crystal	symmetry	case	method	result
CuAu₃Ba₂	Fmmm	neutral V_Au center (site 2 of 2), supercell of 36 atoms	HSE06	density of states within about 0.4 eV of the Fermi level 0.336 states/eV per atom
B1 cadmium oxide	-	Na_Cd center, 6.25% Na substitution	PBEsol	density of states within about 0.4 eV of the Fermi level 0.439 states/eV per atom
NbHf₂C₃	P3̄m1	neutral Nb_Hf center, supercell of 24 atoms	LDA	density of states within about 0.4 eV of the Fermi level 0.268 states/eV per atom
Al₃Ni₂Sc	P6₃/mmc	-	LDA	density of states within about 0.4 eV of the Fermi level 0.434 states/eV per atom
Ni₄PdTi	F4̄3m	-	r²SCAN	density of states within about 0.4 eV of the Fermi level 1.010 states/eV per atom
SnCrCuSe₄	Imma	-	GAM	density of states within about 0.4 eV of the Fermi level 0.273 states/eV per atom; spin polarisation near the Fermi level 28.46 %; largest spin moment on one atom 3.415 μB
Co₃WTi₄	P4/mmm	-	TM	density of states within about 0.4 eV of the Fermi level 1.017 states/eV per atom
VMoS₄	-	Cl_S center (next to 2 Mo and 1 V) in a sheet, substitution level 1/24	PBEsol	density of states within about 0.4 eV of the Fermi level 0.485 states/eV per atom
ordered YTe₀.₅Se₀.₅	P6₃/mmc	-	OFR2	density of states within about 0.4 eV of the Fermi level 0.384 states/eV per atom
BiNiSe	P2₁3	neutral Se_Bi center, supercell of 24 atoms	r²SCAN	density of states within about 0.4 eV of the Fermi level 0.524 states/eV per atom
VZrHfTe₆	Cm	in the ferromagnetic phase	rVV10	density of states within about 0.4 eV of the Fermi level 0.539 states/eV per atom; spin polarisation near the Fermi level 52.55 %; largest spin moment on one atom 1.657 μB
Ba2PtCuSb2	P-6m2	Ge substituting for Sb (next to 3 Pt), 1 in 8	BLYP	density of states within about 0.4 eV of the Fermi level 0.384 states/eV per atom